Simulation summary

formula, system, theory, remark, result
amorphous hafnium-oxygen (33.3 at.% Hf and 66.7 at.% O), Be-for-Hf substitution, DFT-HSE06, this method failed its lab check; a learned potential made the glass, "standard deviation of the thermodynamic transition level ε(0/-1) with respect to the VBM, over sites 0.23 eV; standard deviation of the thermodynamic transition level ε(-1/-2) with respect to the VBM, over sites 0.39 eV; standard deviation of the thermodynamic transition level ε(0/-2) with respect to the VBM, over sites 0.19 eV"
amorphous silicon-oxygen (33.3 at.% Si and 66.7 at.% O), Sr-for-Si substitution, DFT-HSE06, this method failed its lab check; a learned potential made the glass; HSE06 spreads holes too much in silica, "standard deviation of the thermodynamic transition level ε(-1/-2) with respect to the VBM, over sites 0.52 eV"
"amorphous indium-gallium-zinc-oxygen (14.3 at.% In, 14.3 at.% Ga, 14.3 at.% Zn and 57.1 at.% O)", missing O atom, DFT-HSE06, this method failed its lab check; a learned potential made the glass; only 2 of 12 sites gave a value, "standard deviation of the thermodynamic transition level ε(0/-2) with respect to the VBM, over sites 0.11 eV"
amorphous yttrium-oxygen (40 at.% Y and 60 at.% O), interstitial F atom, DFT-HSE06, this method failed its lab check; a learned potential made the glass; the carrier often lies away from the defect, "standard deviation of the thermodynamic transition level ε(0/-1) with respect to the VBM, over sites 0.23 eV"
"amorphous silicon-nitrogen-oxygen (40 at.% Si, 40 at.% N and 20 at.% O)", interstitial Au atom, DFT-HSE06, this method failed its lab check in oxides; a learned potential made the glass, "standard deviation of the thermodynamic transition level ε(+1/0) with respect to the VBM, over sites 0.33 eV; standard deviation of the thermodynamic transition level ε(0/-1) with respect to the VBM, over sites 0.40 eV; standard deviation of the thermodynamic transition level ε(+1/-1) with respect to the VBM, over sites 0.33 eV"
amorphous ZrO2, Br on O's site, DFT-HSE06, this method failed its lab check; a learned potential made the glass, "standard deviation of the thermodynamic transition level ε(+1/0) with respect to the VBM, over sites 0.30 eV; standard deviation of the thermodynamic transition level ε(0/-1) with respect to the VBM, over sites 0.49 eV"
amorphous aluminum-oxygen (40 at.% Al and 60 at.% O), Se-for-O substitution, DFT-HSE06, this method failed its lab check; a learned potential made the glass; the carrier often lies away from the defect; often metastable, "standard deviation of the thermodynamic transition level ε(0/-1) with respect to the VBM, over sites 0.27 eV"
amorphous tantalum-oxygen (28.6 at.% Ta and 71.4 at.% O), Zr-for-Ta substitution, DFT-HSE06, this method failed its lab check; a learned potential made the glass, "standard deviation of the thermodynamic transition level ε(0/-1) with respect to the VBM, over sites 0.25 eV"
amorphous titanium-oxygen (33.3 at.% Ti and 66.7 at.% O), S-for-Ti substitution, DFT-HSE06, this method failed its lab check; a learned potential made the glass; the carrier often lies away from the defect, "standard deviation of the thermodynamic transition level ε(+2/+1) with respect to the VBM, over sites 0.09 eV; standard deviation of the thermodynamic transition level ε(+1/0) with respect to the VBM, over sites 0.28 eV; standard deviation of the thermodynamic transition level ε(0/-1) with respect to the VBM, over sites 0.17 eV"
amorphous lanthanum-oxygen (40 at.% La and 60 at.% O), Ca-for-La substitution, DFT-HSE06, this method failed its lab check; a learned potential made the glass, "standard deviation of the thermodynamic transition level ε(0/-1) with respect to the VBM, over sites 0.08 eV"
"amorphous zirconium-silicon-oxygen (16.7 at.% Zr, 16.7 at.% Si and 66.7 at.% O)", C-for-O substitution, DFT-HSE06, this method failed its lab check; a learned potential made the glass, "standard deviation of the thermodynamic transition level ε(0/-2) with respect to the VBM, over sites 0.39 eV; standard deviation of the thermodynamic transition level ε(+1/-2) with respect to the VBM, over sites 0.36 eV"
"amorphous hafnium-silicon-nitrogen-oxygen (18.2 at.% Hf, 18.2 at.% Si, 18.2 at.% N and 45.5 at.% O)", Ga-for-Si substitution, DFT-HSE06, this method failed its lab check in oxides; a learned potential made the glass; the carrier often lies away from the defect, "standard deviation of the thermodynamic transition level ε(0/-1) with respect to the VBM, over sites 0.26 eV; standard deviation of the thermodynamic transition level ε(-1/-2) with respect to the VBM, over sites 0.40 eV; standard deviation of the thermodynamic transition level ε(-2/-3) with respect to the VBM, over sites 0.46 eV"